Calculated properties

We ran HSE06 on aluminum-site tellurium in glassy lanthanum-aluminum-oxygen (20 at.% La, 20 at.% Al and 60 at.% O) (avg. over sites) (remark: this method failed its lab check; a learned potential made the glass) and found that its ε(+3/+1) − Ev is 1.61 eV and its Ec − ε(+3/+1) is 3.66 eV. We ran r2SCAN+rVV10 with HSE06 band edges on a vacancy on the bromine sublattice in LiSn₂BrCl₄ in No. 12 (remark: By its imaginary polar vibration the perfect crystal would distort at 0 K, and these numbers are for the undistorted form) and found that its ε(+1/-1) − Ev is 2.29 eV and its Ec − ε(+1/-1) is 1.14 eV. We ran HSE06 on O vacancy in Sr4As2O in I4/mmm (remark: further charges may be stable) and found that its ε(+2/+1) − Ev is 0.10 eV, its Ec − ε(+2/+1) is 1.73 eV, its ε(+1/0) − Ev is 1.53 eV and its Ec − ε(+1/0) is 0.30 eV. When a lutetium–yttrium defect pair (Lu_Hf–Y_Hf) in baddeleyite-type hafnium oxide is calculated with HSE06, the ε(0/-2) − Ev is 1.11 eV and the Ec − ε(0/-2) is 4.57 eV. We ran HSE06 on S on F's site in CaCuSF in P4/nmm (remark: further charges may be stable) and found that its ε(0/-1) − Ev is 0.11 eV and its Ec − ε(0/-1) is 2.79 eV. When silicon-site silver in β-silicon nitride in No. 176 is calculated with r2SCAN with HSE06 band edges, the ε(-2/-3) − Ev is 3.43 eV and the Ec − ε(-2/-3) is 2.34 eV. When an arsenic-on-gallium antisite defect in α-quartz-type gallium arsenate is calculated with HSE06 (remark: further charges may be stable), the ε(+2/0) − Ev is 2.75 eV and the Ec − ε(+2/0) is 2.66 eV. When silver-site strontium in BaLaAgSe₂S in No. 63 is calculated with r2SCAN+rVV10 with HSE06 band edges, the ε(+1/0) − Ev is 2.26 eV and the Ec − ε(+1/0) is 0.05 eV.